## tellurium dioxide (#46)
r²SCAN results
ΔE_hull: 35 meV per atom
cohesive energy Ec: 3.67 eV atom⁻¹
calculated density: 5.22 g cm⁻³
ΔEf with SOC: -1.003 eV atom⁻¹
experiment: TeO2 (P41212): cohesive energy 3.57 eV per atom (heats of formation), formation enthalpy -77.58 kcal/mol (291 K); TeO2 (tetragonal, P41212): density 5.99 g/cm³ (298 K, X-ray density)

## C7H7N3 (Pca21)
r2SCAN+rVV10 results
ΔE_hull: 174 meV per atom
cohesive energy Ec: 5.01 eV atom⁻¹
calculated density: 1.39 g cm⁻³

## HgTlKCl₄ (#11)
r2SCAN+rVV10 results
ΔE_hull: 50 meV per atom
cohesive energy Ec: 2.66 eV atom⁻¹
calculated density: 4.68 g cm⁻³
ΔEf with SOC: -1.312 eV atom⁻¹

## BaRbPS₄ (#62)
r2SCAN+rVV10 results
ΔE_hull: 0.0 meV per atom
cohesive energy Ec: 4.13 eV atom⁻¹
calculated density: 3.29 g cm⁻³